Calculated properties

a SiC(111)B [F-43m]/HfS2(0001) [P-3m1] heterostructure was studied in r2SCAN+rVV10 with HSE06 band edges, where its valence-band offset (film minus the substrate) equals 0.61 eV and its conduction-band offset (film minus the substrate) equals 0.99 eV. Within r2SCAN+rVV10 with HSE06 band edges, a BP(100) [F-43m]/SrIn2O4(001) [Pnma] heterostructure is found to have a valence-band offset (film minus the substrate) of 2.89 eV and a conduction-band offset (film minus the substrate) of 1.35 eV. Within r2SCAN+rVV10 with HSE06 band edges, a Na2O(110) [Fm-3m]/ZnSiAs2(110) [I-42d] heterostructure is found to have a valence-band offset (film minus the substrate) of -2.98 eV and a conduction-band offset (film minus the substrate) of -1.08 eV. Within r2SCAN+rVV10 with HSE06 band edges, Fm-3m HfO2(111) on P4/ncc Sr3SiO5(101) is found to have a valence-band offset (film minus the substrate) of -0.75 eV and a conduction-band offset (film minus the substrate) of -0.93 eV. a CaO(100) [Fm-3m]/SiO2(001) [P4_12_12] heterostructure was studied in r2SCAN+rVV10 with HSE06 band edges, where its valence-band offset (film minus the substrate) equals 1.37 eV and its conduction-band offset (film minus the substrate) equals -0.877 eV. Within r2SCAN+rVV10 with HSE06 band edges, a Bi12GeO20(110) [I23]/AlInP2(112) [P-4m2] [zincblende (110)] heterostructure is found to have a valence-band offset (film minus the substrate) of -0.99 eV. a Ba2MgWO6(110) [Fm-3m]/Y3Al5O12(110) [Ia-3d] heterostructure was studied in r2SCAN+rVV10 with HSE06 band edges, where its valence-band offset (film minus the substrate) equals -0.02 eV and its conduction-band offset (film minus the substrate) equals -1.98 eV. Within r2SCAN+rVV10 with HSE06 band edges, a La2Pd2O5(110) [P4_2/m]/MgF2(101) [P4_2/mnm] heterostructure is found to have a valence-band offset (film minus the substrate) of 4.70 eV and a conduction-band offset (film minus the substrate) of -2.07 eV. Fm-3m CdO(100) on Immm Li2PdO2(001) was studied in r2SCAN+rVV10 with HSE06 band edges, where its valence-band offset (film minus the substrate) equals -0.178 eV and its conduction-band offset (film minus the substrate) equals -2.55 eV. a GeAsSe(001) [Pnna]/Si2CN4(100) [Aea2] heterostructure was studied in r2SCAN+rVV10 with HSE06 band edges, where its valence-band offset (film minus the substrate) equals 1.35 eV and its conduction-band offset (film minus the substrate) equals -2.14 eV. P-3m1 SnS2(0001) on P63/mmc Al5C3N(0001) was studied in r2SCAN+rVV10 with HSE06 band edges, where its valence-band offset (film minus the substrate) equals -1.26 eV and its conduction-band offset (film minus the substrate) equals -1.27 eV. a MgBe2N2(0001) [P-3m1]/Sb2Te2Se(0001) [R-3m] heterostructure was studied in r2SCAN+rVV10 with HSE06 band edges, where its valence-band offset (film minus the substrate) equals -0.204 eV and its conduction-band offset (film minus the substrate) equals 5.02 eV. Within r2SCAN+rVV10 with HSE06 band edges, Cmc21 Ca3Ti2O7(100) on Cmc21 HfGeTe4(010) is found to have a valence-band offset (film minus the substrate) of -1.61 eV and a conduction-band offset (film minus the substrate) of 1.77 eV. Within r2SCAN+rVV10 with HSE06 band edges, an AlInAs2(100) [P-4m2] [zincblende (110)]/Cu2O(110) [Pn-3m] heterostructure is found to have a valence-band offset (film minus the substrate) of 0.42 eV and a conduction-band offset (film minus the substrate) of -0.13 eV. P-3m1 Pr2O2S(01-11) on Pmn21 Cu2ZnSiS4(110) was studied in r2SCAN+rVV10 with HSE06 band edges (remark: 4f levels left out), where its valence-band offset (film minus the substrate) equals -1.33 eV and its conduction-band offset (film minus the substrate) equals -0.16 eV. Within r2SCAN+rVV10 with HSE06 band edges, P-4m2 InGaAs2(001) [zincblende (100)] on I-42d ZnSnAs2(100), fit 3 (remark: not checked against measurements) is found to have a valence-band offset (film minus the substrate) of -0.02 eV and a conduction-band offset (film minus the substrate) of -0.11 eV. Within r2SCAN+rVV10 with HSE06 band edges, a RbCl(100) [Fm-3m]/BaSe(100) [Fm-3m] heterostructure is found to have a valence-band offset (film minus the substrate) of -2.72 eV and a conduction-band offset (film minus the substrate) of 0.903 eV. Within r2SCAN+rVV10 with HSE06 band edges, an Al5C3N(0001) [P6_3/mmc]/Cu2O(111) [Pn-3m] heterostructure is found to have a valence-band offset (film minus the substrate) of -0.26 eV and a conduction-band offset (film minus the substrate) of 0.09 eV. Within r2SCAN+rVV10 with HSE06 band edges, a MgSiN2(010) [Pna2_1]/BaMoO4(101) [I4_1/a] heterostructure is found to have a valence-band offset (film minus the substrate) of 2.44 eV and a conduction-band offset (film minus the substrate) of 2.51 eV. a ZrO2(101) [P4_2/nmc]/BeSe(111)B [F-43m] heterostructure, coincidence cell 4 was studied in r2SCAN+rVV10 with HSE06 band edges, where its valence-band offset (film minus the substrate) equals -2.05 eV and its conduction-band offset (film minus the substrate) equals 0.308 eV. Within r2SCAN+rVV10 with HSE06 band edges, an AgI(110) [F-43m]/BN(0001) [P6_3/mmc] heterostructure is found to have a valence-band offset (film minus the substrate) of 0.502 eV and a conduction-band offset (film minus the substrate) of -2.74 eV. Within r2SCAN+rVV10 with HSE06 band edges, P-3m1 Ge2Sb2Te5(0001) on I41/amd YVO4(100) is found to have a valence-band offset (film minus the substrate) of 3.87 eV and a conduction-band offset (film minus the substrate) of -0.25 eV. Within r2SCAN+rVV10 with HSE06 band edges, a Li2PdO2(011) [Immm]/WSe2(0001) [P6_3/mmc] heterostructure is found to have a valence-band offset (film minus the substrate) of -0.297 eV and a conduction-band offset (film minus the substrate) of 1.53 eV. Within r2SCAN+rVV10 with HSE06 band edges, P42/mnm ZnSb2O6(100) on Pm-3m BaSnO3(100) is found to have a valence-band offset (film minus the substrate) of -1.07 eV and a conduction-band offset (film minus the substrate) of -0.845 eV.